DFT results

[r2SCAN meta-GGA] tetragonal PdZnIn [I4/mmm]: per-atom electron population of the occupied In(5p) states = 2.1, barycentre of the filled part of the In 5p band referenced to the Fermi energy = -3.31 eV
[r²SCAN+rVV10 with HSE06 band edges] trigonal PbSb2O6(10-12)/cubic GaP(100) heterostructure: valence band offset of PbSb2O6 with respect to GaP = -1.60 eV, conduction band offset of PbSb2O6 with respect to GaP = -0.59 eV
[HSEsol] orthorhombic Zn3Cd2In2S8 [F222], ε_biax = -3.6% in the (001) plane: theoretical E_gap = 2.28 eV
[HSE06 hybrid DFT] Tl2TeO3 [P21/c], interstitial O: (0/-) thermodynamic transition level above the valence band edge = 1.46 eV, (0/-) thermodynamic transition level below the conduction band edge = 1.63 eV, (-/2-) thermodynamic transition level above the valence band edge = 1.60 eV, (-/2-) thermodynamic transition level below the conduction band edge = 1.50 eV
[r2SCAN meta-GGA] β-silicon nitride, O–Si complex (O_N–Si_N): (2+/0) thermodynamic transition level above the valence band edge = 1.86 eV, (0/-) thermodynamic transition level above the valence band edge = 3.26 eV, (-/2-) thermodynamic transition level above the valence band edge = 3.78 eV
[PET-MAD-S 1.6 (machine-learned potential)] tetragonal BaSrSbF [P4/nmm] (remark: without LO-TO splitting): top zone-centre optical mode = 220 1/cm
[r2SCAN meta-GGA] orthorhombic Sc3Ni2Si3 [Cmcm]: pressure coefficient of the highest-frequency mode = 4.2 cm-1/GPa, Grüneisen parameter of the highest-frequency mode = 1.39, smallest Gruneisen parameter of phonon modes at 50 cm-1 and above = 0.7, K_0 = 129 GPa
[r²SCAN + SOC] monoclinic MgHg2Te3 [Cc], p-type conduction (remark: The undoped crystal's own electrons and holes change the coefficient by 10 μV/K or more up to 10¹⁸ per cm³ at 600 K and up to 10¹⁹ at 900 K, and the second set's often at heavier doping and lower temperature too. Those values, of which some even have their sign reversed, hang on the gap, and on giving electrons and holes the same relaxation time. r2SCAN usually makes a gap too narrow. HSE06 gives these bands a gap of 0.77 eV): thermopower at 600 K for a doping level of 1e+18 cm⁻³ = 483 μV K⁻¹, thermopower at 600 K for a doping level of 1e+19 cm⁻³ = 368 μV K⁻¹, thermopower at 600 K for a doping level of 1e+20 cm⁻³ = 184 μV K⁻¹, thermopower at 600 K for a doping level of 1e+21 cm⁻³ = 59 μV K⁻¹
[AM05] tetragonal ordered PbS0.8Se0.2 [I4/m], (110)-oriented surface, 13.3 Å thin film: theoretical minimum vertical band gap = 1.273 eV
[r2SCAN meta-GGA] rhombohedral Ba2Cu12Zn5 [R-3m]: ε″ (interband, 3 eV) = 7.4, ε″ (interband, 5 eV) = 4.9
[vdW-DF2] monoclinic Tl2CuAsO4 [P2_1], Si atom occupying an As lattice site, 1 in every 4 substituted (remark: doubtful): theoretical largest eigenvalue gap in the neighborhood of the Fermi level = 1.656 eV
[r²SCAN+rVV10] BiSb7Te12 [C2/m], neutral Te vacancy, site 8j at 0.03 0.38 0.35, Te-rich: formation energy before geometry optimization = 1.77 eV, net magnetic moment change Δμ = 0.0 μ_B
[HSE06 hybrid DFT] tetragonal Cr4Ru [I4/m], ε_biax = -2% in the (001) plane: lowest optical phonon frequency at Γ (imaginary shown as negative) = 178.5 1/cm
[B1WC] monoclinic ordered In0.8Ga0.2P0.6As0.4 [Cm]: theoretical minimum vertical band gap = 1.068 eV
[r2SCAN meta-GGA] YGe2 [Cmmm]: formation energy per atom = -0.61 eV/atom
[GGA-PBEsol] rhombohedral ZnOsF6 [R-3]: mean density of states in a window of roughly ±0.4 eV centred on E_F = 0.494 states/eV per atom, spin polarisation in the vicinity of the Fermi level = -99.22 %, largest local spin magnetic moment μ_spin = 1.151 μ_B